{"formula": "Br2 Cd1 Cl2 Cs2", "sg": "I4/mmm", "xc": "r2SCAN+rVV10 shifted to the HSE06 gap", "RI at 589 nm (polarization ⊥ c)": 1.77, "index of refraction along c at a wavelength of 589 nm": 1.81}
{"formula": "SrLuCuS3", "sg": "Cmcm", "case": "holes", "xc": "r2SCAN with spin–orbit coupling", "(S²σ/τ)_max at T = 300 K subject to abs(S) ≥ 100 μV/K [×10¹⁰ W/(m K² s)]": 9.3}